Compound; Symmetry; System; Functional; Surface formation energy [J m⁻²]
Cs4AgI3 (110); Im-3m, no. 229; -; r2SCAN meta-GGA; 0.1
Ag16Ge7O20(CO4); P1, no. 1; (100) surface; r2SCAN meta-GGA; 0.6